BaNb2O4 in Pbcm was studied in r2SCAN shifted to the HSE06 gap, where its theoretical onset above band gap equals 0.13 eV, its onset of direct absorption at 10 per μm equals 2.01 eV, its direct absorption at 589 nm equals 14 per μm and its efficiency of an ideal solar cell 0.5 μm thick by direct absorption equals 27.2 %.
Cs6SI2Br2 in C2/m was studied in r2SCAN+rVV10 shifted to the HSE06 gap, where its theoretical onset above band gap equals 0.08 eV, its onset of direct absorption at 10 per μm equals 4.33 eV, its direct absorption at 589 nm equals 0.00 per μm and its efficiency of an ideal solar cell 0.5 μm thick by direct absorption equals 6.0 %.